When CsK2TiBr6 (P1) is calculated with r²SCAN+U+rVV10, the cell volume V is 377.2 Å³ and the number of formula units Z is 1. We ran r2SCAN on Y3Sb5O12 (P4mm) and found that its volume of the unit cell is 301.4 Å³ and its number of atoms in the cell is 20.